DFT results

In3GaAlSb5 (Cm) by r²SCAN → average volume per atom 32.6 Å^3/atom